First-principles data

Task: estimate the r2SCAN+SOC result for holes in the valence band of orthorhombic PbO2 [Pnma, orthorhombic] (remark: The undoped crystal's own electrons and holes change the coefficient by 10 μV/K or more up to 10²¹ per cm³ at 300 K, up to 10²¹ at 600 K and up to 10²¹ at 900 K, and the second set's often at heavier doping and lower temperature too. Those values, of which some even have their sign reversed, hang on the overlap, and on giving electrons and holes the same relaxation time. r2SCAN can close a real gap).
Answer: Seebeck coefficient at 900 K (doping 1e+18 per cm³) -59 μV/K, Seebeck coefficient at 900 K (doping 1e+19 per cm³) -58 μV/K, Seebeck coefficient at 900 K (doping 1e+20 per cm³) -46 μV/K and Seebeck coefficient at 900 K (doping 1e+21 per cm³) 100 μV/K

Q: What does r2SCAN+SOC give for monoclinic C19H15N3OS [P2_1, monoclinic]?
A: The r2SCAN gap with the coupling is 2.63 eV.

Q: What does r2SCAN+SOC give for triclinic C16H28Mg3N2O24 [P-1, triclinic]?
A: The valence spin splitting is 0.00 meV, the valence spin splitting coefficient α is 0.00 eV Å, the conduction spin splitting is 0.00 meV and the conduction spin splitting coefficient α is 0.00 eV Å.

Q: What does r2SCAN+rVV10 give for Bi2Ru2O7(111) (Fd-3m) on top of Ge(111) (Fd-3m) (remark: this method failed a lab check: work of separation)?
A: The work of separation is 2.00 J/m².

Task: estimate the the bands' velocities (r2SCAN, with PBEsol's spin-orbit correction) result for monoclinic Y4HfN5 [C2/m, monoclinic] (spin-orbit: if heavy).
Answer: plasma energy in r2SCAN, with any correction for spin-orbit coupling 4.17 eV

Task: estimate the DFT (r2SCAN) result for orthorhombic ordered Hf0.75Ti0.25Ru [Pmmm, orthorhombic].
Answer: absorption of a small sphere in water (400 to 700 nm) 9.5 μm²/μm³ and absorption of a small sphere in water (700 to 1350 nm) 4.1 μm²/μm³

Q: What does DFT (r2SCAN) give for rhombohedral Y6MoO12 [R-3, rhombohedral]?
A: The mean linear thermal expansion at 300 K is 8.7 ppm/K, the mean linear thermal expansion from 300 to 1000 K is 9.9 ppm/K, the fully quasi harmonic thermal expansion at 300 K is 9.1 ppm/K, the mean Gruneisen parameter at 300 K is 1.63, the thermal pressure at 300 K is 4.0 MPa/K and the zero point swelling is 0.67 % of volume.

Task: estimate the r2SCAN+rVV10 result for tetragonal Ba2Sr5Bi3O2 [I4/mmm, tetragonal].
Answer: states at the Fermi level per eV per atom of its element (Ba 5d) 1.26, states at the Fermi level per eV per atom of its element (Sr 4d) 0.22, states at the Fermi level per eV per atom of its element (Bi 6s) 0.013, states at the Fermi level per eV per atom of its element (Bi 6p) 0.047 and states at the Fermi level per eV per atom of its element (O 2p) 0.010

Q: What does r2SCAN+rVV10 give for a (10-13) slab of hexagonal Ba5As3 [P6_3/mcm, hexagonal]?
A: The surface energy is 0.59 J/m².

Q: What does r2SCAN+rVV10 give for the (15-1) surface of Hg3Cd7F20 [C2/m]?
A: The surface energy is 0.58 J/m².

Task: estimate the DFT (r2SCAN) result for monoclinic MgZrAu4 [C2/m, monoclinic].
Answer: unscreened plasma energy of free electrons 4.40 eV, least unscreened plasma energy over polarisations 3.58 eV, lowest plasmon 10.70 eV, sunlight absorbed by an opaque piece 48 %, daylight through a 10 nm film 25 % and width of hyperbolic range 0.00 eV

Task: estimate the DFT (r2SCAN) result for orthorhombic TaVAl [Imma, orthorhombic].
Answer: calculated band gap 0.00 eV

Task: estimate the r2SCAN+U result for Y2NiSiO6 [I41/acd].
Answer: volume 11.9 Å³ per atom

Task: estimate the r2SCAN+rVV10 result for hexagonal SrSb [P-62m, hexagonal].
Answer: colour CIELAB (L*) 70, colour CIELAB (a*) 0.00, colour CIELAB (b*) -2 and colour CIELAB (C*) 2

Q: What does DFT (r2SCAN) give for orthorhombic BaAu2Al4 [Pnma, orthorhombic]?
A: The mean Bader basin volume (Ba) is 26.6 Å³, the mean Bader basin volume (Au) is 35.7 Å³ and the mean Bader basin volume (Al) is 12.1 Å³.

Q: What does DFT (r2SCAN) give for YSc2Au3 [P4/mmm]?
A: The bulk modulus is 109 GPa.